DFT results

Calculations on MnPdNi4 (F-43m) with PBEsol+SOC yield a density of states within about 0.2 eV of the Fermi energy of 1.242 states/eV per atom, a maximum site-projected spin moment of 3.627 Bohr magnetons and a maximum absolute local orbital moment of 0.027 Bohr magnetons.
With r2SCAN, we obtain for BaIr4B4 (P4_2/n) an elastic stiffness constant C16 of 12.0 GPa.
With r²SCAN+rVV10, we obtain for Sr3AuN (Pm-3m) an elastic stiffness constant C11 of 97.6 GPa, an elastic stiffness constant C12 of 22.0 GPa and an elastic stiffness constant C44 of 19.4 GPa.
With PBEsol, we obtain for Sn3Mg2Se2Te3 (Immm) a volume per atom of 27.3 Å³ per atom.
With r2SCAN, we obtain for ordered MgTe0.25Se0.75 (Pmn2_1) a total magnetic moment per atom of 0.00 μB per atom.
Calculations on a neutral nickel vacancy defect in Ni21Ge2B6 (Fm-3m) (Wyckoff 4a, (x, y, z) = (0, 0, 0), Ni-rich chemical potentials) with r2SCAN yield a formation energy of the unrelaxed defect of 0.82 eV and a change in net magnetisation of -1.1 Bohr magnetons.
With r2SCAN, we obtain for the (30-1) surface plane of CuMg9O10 (C2/m) (CuMg9O10 termination above CuMg9O10) a perpendicular relaxation of the outermost magnesium atoms away from the slab's central plane of -0.01 Å and a perpendicular relaxation of the outermost copper atoms away from the slab's central plane of 0.14 Å.
With r2SCAN, we obtain for Ca2HfO4 (Pbca) an ion-clamped dielectric constant of 3.72, an ionic permittivity of 14.2, a real part of the refractive index of 1.93, an optical anisotropy Δn of 0.016, a reflectance R (hν < E_g) of 0.101 and an electronic contribution to the polarizability of 10.9 Å³ per formula unit.
With HISS+SOC, we obtain for β-gold monoselenide (uniaxial strain ∥ [001]: +1.5%) (remark: doubtful) a calculated band gap E_g of 0.43 eV. Measurements on unstrained AuSe (β, C2/m) find a band gap of 0.7 eV (bulk).
With r2SCAN, we obtain for sodium pentafluoroantimonate(III) (P2_12_12_1) a bulk modulus of 21 GPa.
Calculations on TiMnRuSb (F-43m) with r2SCAN yield an energy above the ground-state hull of 204 meV atom⁻¹, an E_coh of 4.52 eV atom⁻¹, a mass density of 9.33 g/cm3 and a SOC-corrected formation energy of -0.328 eV atom⁻¹.
Calculations on ThCd2 (P6/mmm) with r2SCAN yield a real dielectric function ε_1(633 nm) of -15 and a dielectric loss factor ε″ at 633 nm wavelength of 31.
Calculations on CmTeCl (P4/nmm) with r²SCAN+rVV10 yield an electron effective mass m* of 0.34 m₀.
Calculations on CaZr2Pt2 (I4/mmm) with MS-B86bl yield a density of states within about 0.2 eV of the Fermi energy of 0.477 states/eV per atom.
With LAK, we obtain for Co2Ni2In2BiSb (Pm) ((1,1) superlattice) (remark: doubtful: it includes the strain energy of another functional's geometry) a heat of formation of 0.27 eV atom⁻¹.
Calculations on MnSnO4 (I-4m2) (at a temperature of 300 K) with r²SCAN+U yield an a-axis κ_ph within one 100 nm crystallite of 11 W m-1 K-1, a single-grain lattice thermal conductivity κ_l (b axis, 100 nm grain) of 11 W m-1 K-1 and an intragrain lattice thermal conductivity along c for a grain size of 100 nm of 5.7 W m-1 K-1.